Simulation summary

In6Ga5 [C2/m] was studied in r²SCAN, where its E_f equals 0.06 eV atom⁻¹.
Within r2SCAN+rVV10, Ba3TeSe2 [P-3m1] (calculated at 300 K) is found to have a lattice thermal conductivity along the a axis within a single 100 nm grain of 3.7 W m-1 K-1, a lattice contribution to the thermal conductivity along b within one grain of size 100 nm of 3.7 W m-1 K-1 and a single-grain lattice thermal conductivity κ_l (c axis, 100 nm grain) of 3.9 W m-1 K-1.
NiGaCr4S8 [F-43m] (calculated at 600 K) was studied in r²SCAN, where its frequency at which the normalised accumulated lattice thermal conductivity reaches 50% equals 64 1/cm and its frequency at which the normalised accumulated lattice thermal conductivity reaches 90% equals 158 1/cm.
Within r²SCAN, CoNiZn2 [I4/mmm] is found to have a magnetization M of 0.00 μB per atom.
the Cu2ZnSnSeS3(11-1) surface [P1] (outermost layer S, subsurface CuZn, from the bulk band edges) was studied in HSE, where its VBM depth below vacuum equals 6.28 eV.
Within r²SCAN, the lead sesquioxide(01-18) surface [R-3] (outermost layer Pb, subsurface a half-occupied layer of O, a half-occupied layer of O, Pb, a half-occupied layer of O, Pb, a half-occupied layer of O, Pb, 2 O and Pb) is found to have a theoretical E_g(surface) of 2.04 eV.
Within PET-OMat-S (machine-learned potential), V2Ir [I4/mmm] is found to have a bulk elastic modulus of 228 GPa.
Within r²SCAN, MgCr5S8 [I-4m2] is found to have a Pugh's ratio B/G of 2.56, a speed of sound (longitudinal) of 6.15 km s⁻¹, a transverse speed of sound of 3.12 km s⁻¹, a mean sound speed of 3.49 km s⁻¹, a Debye temperature of 394 K and a κ_min of 0.99 W m-1 K-1.